Simulation summary

| Crystal | Symmetry | Method | Mean Rh–neighbor distance (4 nearest neighbors) [Å] | Mean Pd–neighbor distance (4 nearest neighbors) [Å] |
|---|---|---|---|---|
| Ca2PdRh3Ge2P2 | C2 | r²SCAN | 2.420 | 2.462 |